Computed values

At the r2SCAN level, Na$_{2}$H$_{4}$Te$_{2}$O$_{7}$ [P$\bar{1}$, triclinic] shows a computed least direct gap with spin-orbit coupling of 4.18 eV.

At the r2SCAN+rVV10 level, Tl4CeTe4 [C2/m] shows a computed least direct gap with spin-orbit coupling of 0.36 eV.

According to r2SCAN+rVV10, SnHg$_{3}$Se$_{2}$F$_{6}$ [P$\bar{3}$m1, trigonal] has a computed least direct gap with spin-orbit coupling of 3.22 eV.

According to r2SCAN+rVV10, ThY$_{3}$Rb$_{3}$Te$_{8}$ [R$\bar{3}$m, rhombohedral] has a computed least direct gap with spin-orbit coupling of 1.34 eV.

At the r2SCAN+rVV10 level, Tl$_{2}$HfB$_{2}$O$_{6}$ [R$\bar{3}$m, rhombohedral] shows a computed least direct gap with spin-orbit coupling of 3.75 eV.

According to r2SCAN, BiAgF$_{4}$ [I4$_{1}$md, tetragonal] has a computed least direct gap with spin-orbit coupling of 2.86 eV.

At the r2SCAN+rVV10 level, RhPbKBr$_{6}$ [P$\bar{3}$1c, trigonal] shows a computed least direct gap with spin-orbit coupling of 1.59 eV.

At the r2SCAN+rVV10 level, AuPCl$_{4}$ [P2$_{1}$/c, monoclinic] shows a computed least direct gap with spin-orbit coupling of 2.31 eV.

At the r2SCAN+rVV10 level, AuSCl$_{3}$ [C2/c, monoclinic] shows a computed least direct gap with spin-orbit coupling of 0.93 eV.

According to r2SCAN, Li3SnSiO4(BO3) [P21/m] has a computed least direct gap with spin-orbit coupling of 4.52 eV.

At the r2SCAN+rVV10 level, Au2(Se6)(AsF6)2 [P-1] shows a computed least direct gap with spin-orbit coupling of 1.51 eV.